Na6MnCl8 [Fm-3m]
functional: LDA
remark: other calculations of this phase find no net moment
total spin moment: 5.00 μB per formula unit

LiAl3Si6 [Pmma]
functional: PBEsol
magnetic moment: 0.00 μB per formula unit

EuHg3 [P63/mmc]
functional: MGGAC
remark: not the ground state
total magnetic moment: 7.30 μB per formula unit

Ti8SnO [C2221]
functional: r²SCAN
magnetic moment per formula unit: 0.00 μB

L12 Ni3Au
functional: PBEsol
remark: another spin order may be lower
net magnetic moment: 1.60 μB per formula unit

TaMoS4 [P3m1]
functional: rev-vdW-DF2
magnetic moment per formula unit: 0.00 μB

Sc4Hf7N12 [C2/m]
functional: r²SCAN
net moment m per formula unit: 0.00 Bohr magnetons

OsRh3Be16Al4 [P3m1]
functional: r²SCAN
magnetic moment: 0.00 μB/formula unit

CdZn2Sb3 [P21/c]
functional: r²SCAN
magnetic moment: 0.00 μB per formula unit

Ba2NiScSbO3 [P4/nmm]
functional: r2SCAN+rVV10
magnetic moment: 0.00 μB/formula unit

Ti3MnAu8 [Immm]
functional: PBEsol
remark: doubtful: it relaxed to a cell whose proportions differ from the given one's by over 8%; another spin order may be lower
magnetic moment: 4.50 μB/formula unit

Cs2LiMnH6 [P-3m1]
functional: PBEsol+SOC
remark: other calculations of this phase find no net moment
total spin moment per formula unit: 2.0 μB

CoPt3 [I4/mmm]
functional: r²SCAN
total spin moment per formula unit: 3.08 μB

CsSnI2Cl [P4/mmm]
functional: r²SCAN
magnetic moment: 0.00 μB per formula unit

CsInF4 [Cmcm]
functional: r²SCAN
net magnetic moment: 0.00 μB per formula unit

Pt2Pd2Ni5 [C2/m]
functional: r²SCAN
magnetic moment per formula unit: 5.50 μB